InAl2NAs2, thin (11-20)-oriented layer, around 8 Å in thickness, indices relative to the ordered structure's axes
functional: DFT-LDA
E_vac − E_CBM: 4.55 eV